Calculations on Sr2CaSbBO3 (P63/mmc, #194) with r2SCAN yield a cell volume of 323.0 Å³ and a number of formula units Z of 2.